Ti2NiAs2 [P63/mmc] | r2SCAN meta-GGA | C11: 257 GPa | C12: 143 GPa | C13: 101 GPa | C33: 155 GPa | C44: 80.6 GPa
BaSi6 contact on AlGaN2(0001) | r2SCAN meta-GGA | interfacial energy: 0.76 J/m²
VCoNiZn [F-43m] | r2SCAN meta-GGA | magnetic moment: 0.50 μB/atom
Ca3AgC [P-1] | r2SCAN meta-GGA | shortest C–C bond length: 1.29 Å | Ca–C nearest-neighbor distance: 2.46 Å | Ca–Ag nearest-neighbor distance: 3.03 Å
InGaZnO4 [P2/m], In vacancy next to a Sn-for-In substitution, an ordered alloy | HSE06 hybrid DFT | net spin magnetic moment m_s at defect charge -1: 1 μB | net spin magnetic moment m_s at defect charge -2: 0 μB
La2FeCoSi2 [P-4m2] | r2SCAN meta-GGA | real dielectric function ε_1(633 nm): 0.45 | ε″(633 nm): 15
YZrTi2P2 [I4mm] | r2SCAN meta-GGA | formation energy from the elements: -1.24 eV per atom
MgV6O5F19 [P1] | r2SCAN+U+rVV10 | electron effective mass along [110]: 5.0 mₑ
TbCdSn [P63/mmc] | r2SCAN meta-GGA | density: 8.43 g/cm3 | energy above the lowest-energy combination of other phases: 12 meV atom⁻¹ | D(E_F): 0.17 per eV per atom
Bi(01-12) [R-3m] with a RuAl(100) [Pm-3m] overlayer | r2SCAN+rVV10 | work per unit area to separate the interface into two free surfaces: 3.35 J/m² | shortest film–substrate distance: 2.67 Å | ΔΦ (RuAl relative to Bi): 0.33 eV
HfTa2WO10 [P4mm] | HSE06 hybrid DFT | calculated band gap: 3.01 eV
wurtzite BeO [P63mc] | r2SCAN+rVV10 | average sound velocity v_m: 8.18 km s⁻¹ | highest acoustic velocity v_max over all propagation directions: 12.89 km s⁻¹ | speed of the slowest acoustic mode in its slowest direction: 6.99 km s⁻¹ | polycrystalline specific acoustic impedance ρv_L: 37.1 MRayl | Cahill minimum thermal conductivity κ_min at 300 K: 1.95 W/m·K